Simulation summary

Q: What does r2SCAN+rVV10 give for TaPdTe5 (space group Cmcm)?
A: The unit cell volume (28 atoms) is 787.1 Å³ and the volume per atom is 28.11 Å³.

Q: What does PET-OMat-S (machine-learned potential) give for Mg$_{3}$Y$_{3}$RhCuZn (space group P$\bar{6}$2m)?
A: The unit cell volume (18 atoms) is 391.4 Å³.

Task: estimate the PET-OMat-S (machine-learned potential) result for Al$_{3}$InN$_{4}$ (space group C2/m).
Answer: unit cell volume 154.0 Å³, number of atoms in the cell 16 and volume per atom 9.627 Å³

Task: estimate the r2SCAN meta-GGA result for NaSr$_{6}$Mg$_{23}$ (space group Fm$\bar{3}$m).
Answer: unit cell volume (Z = 4) 3403 Å³

Q: What does r2SCAN meta-GGA give for yttrium manganese hydride (YMn2H6) (space group F-43m)?
A: The unit cell volume (36 atoms) is 293.8 Å³.

Q: What does DFT (PBE) give for orthorhombic barium indium oxide?
A: The unit cell volume (Z = 4) is 638.6 Å³ and the volume per atom is 17.74 Å³.

Q: What does r2SCAN+D4 give for In$_{2}$Al$_{2}$N$_{3}$As (space group Cmm2)?
A: The unit cell volume (Z = 2) is 244.4 Å³.

Q: What does DFT-LDA give for AgInSn (space group Cm)?
A: The unit cell volume is 419.7 Å³ and the number of formula units Z is 6.

Task: estimate the r2SCAN meta-GGA result for Ti4FeC3 (space group Pmma).
Answer: unit cell volume 373.1 Å³, number of atoms in the cell 32 and volume per atom 11.66 Å³

Task: estimate the r2SCAN meta-GGA result for Sc$_{5}$Cu$_{2}$Bi (space group I4/mcm).
Answer: unit cell volume (32 atoms) 673.3 Å³

Q: What does PBEsol+D3 give for carbon dioxide-III?
A: The unit cell volume (12 atoms) is 150.3 Å³ and the volume per atom is 12.52 Å³.

Task: estimate the LAK result for t-elemental selenium.
Answer: unit cell volume (3 atoms) 94.06 Å³ and volume per atom 31.35 Å³

Q: What does vdW-DF2 give for hexagonal iron monogermanide (space group P6/mmm)?
A: The unit cell volume is 94.68 Å³, the number of formula units Z is 3 and the volume per atom is 15.78 Å³.

Task: estimate the DFT (PBEsol) result for W$_{2}$Mn$_{4}$GeSi (space group P4/mmm).
Answer: unit cell volume 97.11 Å³ and number of formula units Z 1

Task: estimate the HSE06 hybrid DFT result for CdGeN2 (space group I-4m2).
Answer: unit cell volume (Z = 2) 165.4 Å³ and volume per atom 20.68 Å³

Q: What does CHGNet 0.3.0+D3(BJ) (machine-learned potential) give for zirconium trisulphide (ZrS$_{3}$) (space group P2$_{1}$/m)?
A: The unit cell volume is 159.9 Å³, the number of formula units Z is 2 and the volume per atom is 19.99 Å³.

Q: What does MACE-MPA-0 (machine-learned potential) give for rutile-type nickelous fluoride?
A: The unit cell volume (Z = 2) is 68.01 Å³.

Task: estimate the r2SCAN meta-GGA result for CaTiPt2 (space group P4/mmm).
Answer: unit cell volume 73.68 Å³ and number of atoms in the cell 4

Q: What does N12 give for Pd$_{6}$CdSb (space group P4/mmm)?
A: The unit cell volume is 126.7 Å³ and the number of formula units Z is 1.

Q: What does optPBE-vdW give for AlRhPdZn (space group Imm2)?
A: The unit cell volume is 113.0 Å³, the number of atoms in the cell is 8 and the volume per atom is 14.13 Å³.

Task: estimate the r2SCAN meta-GGA result for Na5ReO6 (space group C2/m).
Answer: unit cell volume (24 atoms) 283.9 Å³

Q: What does r2SCAN meta-GGA give for KC8Br (space group Pmmm)?
A: The unit cell volume (Z = 1) is 153.4 Å³ and the volume per atom is 15.34 Å³.

Task: estimate the r2SCAN meta-GGA result for double perovskite strontium gadolinium tantalate.
Answer: unit cell volume (20 atoms) 287.0 Å³

Task: estimate the r2SCAN meta-GGA result for Cu$_{2}$Ge (space group Pnma).
Answer: unit cell volume (12 atoms) 156.4 Å³

Task: estimate the r2SCAN+D3(BJ) result for cupric selenide (CuSe) (space group P6$_{3}$mc).
Answer: unit cell volume (Z = 2) 78.83 Å³

Q: What does rev-vdW-DF2 give for Ge$_{2}$SeS (space group Pmc2$_{1}$)?
A: The unit cell volume is 178.5 Å³ and the number of formula units Z is 2.

Q: What does r2SCAN meta-GGA give for MgNi (space group P4/mmm)?
A: The unit cell volume is 27.34 Å³ and the number of atoms in the cell is 2.

Q: What does r2SCAN meta-GGA give for Sc6Co3As2P (space group C2)?
A: The unit cell volume is 408.7 Å³ and the number of formula units Z is 2.

Task: estimate the DFT (PBEsol) result for LuTiN2 (space group P4/mmm).
Answer: unit cell volume 44.48 Å³ and number of atoms in the cell 4

Q: What does MACE-MPA-0 (machine-learned potential) give for Pb5GeSe6 (space group C2/m)?
A: The unit cell volume (Z = 2) is 695.1 Å³.

Q: What does MACE-MPA-0 (machine-learned potential) give for B2 CoGa (space group Pm-3m)?
A: The unit cell volume (Z = 1) is 23.93 Å³.

Task: estimate the PET-MAD-S 1.6 (machine-learned potential) result for SnGe$_{4}$Se$_{2}$Te$_{3}$ (space group Cm).
Answer: unit cell volume 547.6 Å³ and number of formula units Z 2